monoclinic chromium tetraphosphide (space group No. 15) | r2SCAN | resistivity–mean free path product along the worst axis: 168 ×10⁻¹⁶ Ω m² | spin polarization P of the electric current: -31 %
tetragonal Li4UO5 (lithium uranium oxide) (space group No. 87), (001)-oriented surface, terminated by Li4UO5 over Li4UO5 | r2SCAN | surface energy: 0.7 J m⁻²
tetragonal BeZnSe2 (beryllium zinc selenide) (space group No. 115), -1% uniaxial strain parallel to [001] | PBEsol on HSE06 bands+SOC | isotropically averaged electron mobility μ_e at room temperature: 259.2 cm²/(V s) | electron mobility along the stress direction at room temperature: 143.9 cm²/(V s) | mean electron mobility transverse to the applied stress at room temperature: 316.8 cm²/(V s) | isotropically averaged hole mobility (T = 300 K): 120.9 cm²/(V s) | hole mobility along the stress direction at room temperature: 98.94 cm²/(V s) | average hole mobility perpendicular to the stress at room temperature: 131.9 cm²/(V s)
tetragonal ZrCo2Si2 (zirconium cobalt silicide) (space group No. 139), partner: Cu(111) | r2SCAN+rVV10 | r2SCAN+rVV10 work of adhesion W_ad with Cu(111): 3.16 J m⁻² | adhesion-to-cohesion ratio for contact with copper (111) at the r²SCAN-rVV10 level: 0.85
tetragonal Pd-Pt-Ag compound Pd3Pt2Ag (space group No. 123) | r2SCAN | DOS at E_F with SOC: 1.32 per eV per atom
monoclinic calcium strontium orthosilicate (space group No. 11) | r2SCAN | CBM effective mass: 0.52 m0
monoclinic Sc-Ti-Mn compound ScTi3Mn8 (space group No. 8) | r2SCAN | net spin moment: 0.0 μ_B/atom
orthorhombic Ni-Pd compound NiPd (space group No. 63) | r2SCAN | saturation magnetic polarisation J_s: 0.50 T | spin polarization ratio at the Fermi level: -79 %
monoclinic Pd-Ag-Au compound Pd3AgAu4 (space group No. 12) | r2SCAN | Pd 4d projected DOS at the Fermi level (states/eV per Pd atom): 0.44 | Ag 4d projected DOS at the Fermi level (states/eV per Ag atom): 0.049 | Au 5d projected DOS at the Fermi level (states/eV per Au atom): 0.096
monoclinic SrGa4O7 (strontium gallium oxide) (space group No. 15), (110)-oriented surface, terminated by GaO over O, from the bulk band edges | r2SCAN | E_vac − E_CBM: 3.2 eV
monoclinic Sr-Mg-Ga compound Sr2Mg3Ga2 (space group No. 12) | r2SCAN | plasma frequency: 4.04 eV | Fermi velocity v_F (rms): 5.83 ×10⁵ m/s | resistivity–mean free path product (ρλ): 18.8 ×10⁻¹⁶ Ω m² | lowest free-carrier plasma energy: 2.98 eV | ω_p,max: 4.77 eV | resistivity scaling figure of merit ρλ for the best axis: 14.9 ×10⁻¹⁶ Ω m²
tetragonal SrTe2 (strontium telluride) (space group No. 140), free carriers (electrons) | HSE06+SOC | thermopower S with 1e+18 carriers/cm³ at 900 K: -398 μV K⁻¹ | thermopower S with 1e+19 carriers/cm³ at 900 K: -557 μV K⁻¹ | thermopower S with 1e+20 carriers/cm³ at 900 K: -369 μV K⁻¹ | thermopower S with 1e+21 carriers/cm³ at 900 K: -181 μV K⁻¹
orthorhombic Sr3As4 (strontium arsenide) (space group No. 43) | r2SCAN+rVV10 | elastic tensor component C11: 76.5 GPa | elastic tensor component C12: 27.7 GPa | elastic tensor component C13: 22.2 GPa | elastic tensor component C22: 79.7 GPa | elastic tensor component C23: 25.9 GPa | elastic tensor component C33: 80.2 GPa
tetragonal Zr-Ni-Rh compound ZrNiRh2 (space group No. 123) | r2SCAN | Zr 4d projected DOS at the Fermi level (states/eV per Zr atom): 0.42 | Ni 3d projected DOS at the Fermi level (states/eV per Ni atom): 0.62 | Rh 4d projected DOS at the Fermi level (states/eV per Rh atom): 0.63
orthorhombic Co-Ni-Pt compound CoNiPt2 (space group No. 47) | r2SCAN | DOS at the Fermi level: 0.89 per eV per atom
monoclinic CsFeI3 (cesium iron iodide) (space group No. 15) | r2SCAN+U+rVV10 | K_0: 16 GPa